DFT results

r2SCAN+rVV10 run on Na4SnTe4 [P2_12_12_1] finished: hole effective mass along the b axis = 0.52 m_0, hole effective mass along the a axis = 6.1 m_0, hole effective mass along c = 6.3 m_0
HSE06 run on TaNb2Rh3 [P4/mmm] finished: lowest optical phonon frequency at Γ (imaginary shown as negative) = 77.55 cm-1
r²SCAN run on Th2Ge2NbN7(100) [P-42_1m] finished: surface formation energy = 1.44 J m⁻²
r2SCAN+rVV10 run on Ba2TeBr2F [Ibam] finished: net spin moment = 0.02 μ_B/atom
r2SCAN+rVV10 run on CdZnGeSe4 [I-4] finished: atomic volume = 25.1 Å³/atom
HSE12 run on Sn5SSe3Te [R3m], with the lattice vectors of Pb5SSe3Te finished: calculated energy band gap = 0.36 eV
r2SCAN+rVV10 run on Sr6Se5S [C2/m] finished: distance to the convex hull = 4 meV atom⁻¹, cohesive energy Ec = 4.75 eV/atom, D_calc = 4.41 g/cm^3
r²SCAN run on TiCu6Zn6 [Immm] finished: density of states at the Fermi level = 0.39 per eV per atom
MACE-MPA-0 (machine-learned potential) run on FePdMn2N [P4/mmm] finished: K0 = 143 GPa
r2SCAN+rVV10 run on CaI2·6H2O [P321] finished: hole effective mass along c = 0.34 m_0
r2SCAN+rVV10 shifted to the HSE06 gap run on Cs2LiBiCl6 [Fm-3m] finished: RI (long-wavelength limit) = 1.87, ion-clamped dielectric constant = 3.48, real refractive index (589 nm) = 1.91, reciprocal dispersive power = 25, absorption threshold for vertical transitions at α = 1 μm⁻¹ = 4.92 eV, calculated absorption edge offset above Eg = 0.39 eV
r²SCAN run on Y2Cu4Zn5 [Immm] finished: average Y Bader charge = 1.63 e, average Cu Bader charge = -0.54 e, average Zn Bader charge = -0.22 e